First-principles data

According to PBEsol, LiNaGa2S4 (#82) (remark: doubtful: two programs disagree under PBEsol) has a unit-cell volume (16 atoms) of 342.1 Å³ and a volume per atom of 21.38 Å³.

At the LDA level, As4S3O (#1) shows a volume of the conventional unit cell of 159.4 Å³, a number of atoms in the cell of 8 and a volume per atom of 19.93 Å³.

According to MACE-MPA-0 (machine-learned potential), Sc4RuPd2Zn (R-3m) has a volume of the conventional unit cell (hexagonal axes, Z = 3) of 427.5 Å³ and a volume per atom of 17.81 Å³.

At the PBEsol level, Pd2AuZn (#123) shows a unit-cell volume of 58.83 Å³ and a number of formula units Z of 1.

At the r²SCAN level, NaYGeO4 (Pnma) shows a cell volume (Z = 4) of 387.0 Å³.

At the LDA level, CdSc2SnO6 (#187) shows a cell volume of 126.4 Å³ and a number of formula units Z of 1.

According to PBEsol, RhAuGe2 (Pmn21) has a cell volume V (8 atoms) of 130.9 Å³.

At the rev-vdW-DF2 level, CaCuI (P-3m1) shows a unit cell volume of 173.5 Å³ and a number of atoms in the cell of 6.

At the PBEsol level, Li2GaBS4 (#82) shows a unit cell volume (16 atoms) of 274.2 Å³.

According to vdW-DF, In2AsN (#115) has a unit cell volume of 94.90 Å³ and a number of formula units Z of 1.

At the SevenNet-0 (machine-learned potential) level, Ca4Sb2S (#122) shows a volume of the conventional unit cell of 808.3 Å³, a number of formula units Z of 4 and a volume per atom of 28.87 Å³.

According to PET-OMat-S (machine-learned potential), Al2B2N2SbAs (Cm) has a unit cell volume (16 atoms) of 219.9 Å³.

At the MS-B86bl level, Hg2SnGeP4 (#82) shows a unit-cell volume of 386.6 Å³, a number of formula units Z of 2 and a volume per atom of 24.16 Å³.

According to r2SCAN+rVV10, Sn3Te3Se (#11) has a unit cell volume of 432.7 Å³ and a number of atoms in the cell of 14.

At the r²SCAN level, SrCa8Ag2 (#12) shows a conventional cell volume (Z = 2) of 848.1 Å³ and a volume per atom of 38.55 Å³.

According to HSE06, K3Lu3Se4S2 (#12) has a volume of the conventional unit cell of 659.4 Å³ and a number of atoms in the cell of 24.

According to revPBE, AlSbO3 (Pm-3m) has a volume of the conventional unit cell of 54.02 Å³, a number of atoms in the cell of 5 and a volume per atom of 10.80 Å³.

At the MACE-MPA-0 (machine-learned potential) level, CdInAlO4 (R3m) shows a conventional cell volume (hexagonal axes, Z = 3) of 266.4 Å³.

According to PBEsol, PtB (P-3m1) has a volume of the unit cell (4 atoms) of 45.62 Å³ and a volume per atom of 11.41 Å³.

At the PBEsol level, LiRuNiGa (#216) shows a cell volume V (Z = 4) of 190.8 Å³.

At the r²SCAN level, BaPbTi2O6 (#99) shows a unit cell volume of 126.9 Å³ and a number of formula units Z of 1.

According to PBEsol, silicon diselenide (#122) has a volume of the unit cell of 305.2 Å³ and a number of atoms in the cell of 12.

According to r2SCAN+rVV10, Zr3Ni3Sb4 (#220) has a volume of the conventional unit cell of 744.0 Å³, a number of formula units Z of 4 and a volume per atom of 18.60 Å³.

At the vdW-DF3-opt2 level, Mg3Te2S (Cc) shows a cell volume of 709.9 Å³, a number of formula units Z of 4 and a volume per atom of 29.58 Å³.